DFT results

Q: What does r²SCAN+rVV10 give for orthorhombic barium indium tin telluride (Ba2InSnTe5) [Cmc21]?
A: The ΔE_hull is 20 meV per atom, the cohesion energy is 3.70 eV/atom, the DOS at E_F is 0.30 per eV per atom, the band value of the electronic specific heat coefficient is 6.39 mJ/(mol K²), the ρ_calc is 5.86 g/cm³ and the E_form (SOC) is -1.127 eV/atom.

Q: What does DFT-r2SCAN give for Sr3Ir2Ge3 [Cmcm]?
A: The ΔE_hull is 67 meV per atom, the cohesion energy is 4.54 eV/atom, the DOS at E_F is 0.49 per eV per atom, the band value of the electronic specific heat coefficient is 9.36 mJ/(mol K²), the ρ_calc is 7.52 g/cm³ and the E_form (SOC) is -0.625 eV/atom.

Q: What does DFT-r2SCAN give for orthorhombic intermetallic RhPd5 [Cmmm]?
A: The ΔE_hull is 41 meV per atom, the cohesion energy is 4.28 eV/atom, the DOS at E_F is 1.15 per eV per atom, the band value of the electronic specific heat coefficient is 16.20 mJ/(mol K²) and the ρ_calc is 11.83 g/cm³.

Task: estimate the DFT-r2SCAN result for monoclinic intermetallic Hf4Rh5Ir [C2/m].
Answer: ΔE_hull 12 meV per atom, cohesion energy 6.93 eV/atom, DOS at E_F 0.36 per eV per atom, band value of the electronic specific heat coefficient 8.4 mJ/(mol K²), ρ_calc 14.4 g/cm³ and E_form (SOC) -0.958 eV/atom

Task: estimate the DFT-r2SCAN result for monoclinic cobalt uranium sulfide (CoU2S5) [C2/c].
Answer: ΔE_hull 31 meV per atom, cohesion energy 5.27 eV/atom, DOS at E_F 0.17 per eV per atom, band value of the electronic specific heat coefficient 3.28 mJ/(mol K²), ρ_calc 7.31 g/cm³ and E_form (SOC) -1.464 eV/atom

Task: estimate the DFT-r2SCAN result for HfZrIr2 [Cmcm].
Answer: ΔE_hull 0.0 meV per atom, cohesion energy 7.61 eV/atom, DOS at E_F 0.32 per eV per atom, band value of the electronic specific heat coefficient 3.04 mJ/(mol K²), ρ_calc 15.05 g/cm³ and E_form (SOC) -1.029 eV/atom

Q: What does DFT-r2SCAN give for tetragonal intermetallic FeCo4 [I4/mmm]?
A: The ΔE_hull is 4 meV per atom, the cohesion energy is 4.80 eV/atom, the DOS at E_F is 0.79 per eV per atom, the band value of the electronic specific heat coefficient is 9.35 mJ/(mol K²) and the ρ_calc is 8.67 g/cm³.

Q: What does r²SCAN+rVV10 give for monoclinic AsGeSb2Y4 [P2/m]?
A: The ΔE_hull is 70 meV per atom, the cohesion energy is 5.10 eV/atom, the DOS at E_F is 0.33 per eV per atom, the band value of the electronic specific heat coefficient is 6.32 mJ/(mol K²), the ρ_calc is 5.73 g/cm³ and the E_form (SOC) is -1.346 eV/atom.

Task: estimate the DFT-r2SCAN result for tetragonal calcium ruthenium germanide (CaRuGe3) [I4mm].
Answer: ΔE_hull 87 meV per atom, cohesion energy 4.40 eV/atom, DOS at E_F 0.51 per eV per atom, band value of the electronic specific heat coefficient 6.05 mJ/(mol K²) and ρ_calc 6.14 g/cm³

Task: estimate the DFT-r2SCAN result for tetragonal lithium europium hydride (LiEu2H4) [I4/mmm].
Answer: ΔE_hull 24 meV per atom, cohesion energy 2.74 eV/atom, DOS at E_F 0.50 per eV per atom, band value of the electronic specific heat coefficient 8.26 mJ/(mol K²) and ρ_calc 5.95 g/cm³

Task: estimate the DFT-r2SCAN result for Pd7As2Se2 [C2/m].
Answer: ΔE_hull 108 meV per atom, cohesion energy 3.86 eV/atom, DOS at E_F 0.38 per eV per atom, band value of the electronic specific heat coefficient 9.7 mJ/(mol K²) and ρ_calc 9.13 g/cm³

Task: estimate the DFT-r2SCAN result for Pt5Ag [Cmmm].
Answer: ΔE_hull 35 meV per atom, cohesion energy 5.20 eV/atom, DOS at E_F 1.01 per eV per atom, band value of the electronic specific heat coefficient 14.22 mJ/(mol K²), ρ_calc 19.33 g/cm³ and E_form (SOC) 0.015 eV/atom